Computed values

Formula & Space group & Method & Remark & Linear electrooptic coefficient r51 (ionic term) [pm/V] & Linear electrooptic coefficient r13 (ionic term) [pm/V] & Linear electrooptic coefficient r33 (ionic term) [pm/V] & Linear electrooptic coefficient r11 (ionic term) [pm/V] \\
\hline
α-Si3N4 & P31c & DFT-r2SCAN & signs depend on the cell's orientation & 0.00 & -0.03 & 0.17 & 0.06 \\